Computed values

DFT-r2SCAN run on K4Na2TeO6 in P21/c finished: per-axis rms displacement of K atoms from equilibrium at 298 K = 0.126 Å, per-axis rms displacement of Na atoms from equilibrium at 298 K = 0.137 Å, per-axis rms displacement of Te atoms from equilibrium at 298 K = 0.072 Å, per-axis rms displacement of O atoms from equilibrium at 298 K = 0.102 Å
DFT-r2SCAN run on BaIrIn3 in Pm-3m finished: minimum iridium–indium bond distance d_min = 2.60 Å, minimum barium–indium bond distance d_min = 3.67 Å
DD-RSH-CAM with spin-orbit coupling run on TaO2Br in P4/mmm, tetragonal finished: computed energy gap = 4.1 eV
r2SCAN+rVV10 run on Zr5S2Se6Te2 in P3m1 finished: density of electronic states g(E) within roughly 0.4 eV on either side of the Fermi level = 0.212 states/eV per atom, VRH shear modulus G = 22.20 GPa, modulus of elasticity (Hill average) = 54.31 GPa, elastic stiffness c11 = 108.1 GPa, elastic stiffness c12 = 23.11 GPa, elastic stiffness c13 = 9.50 GPa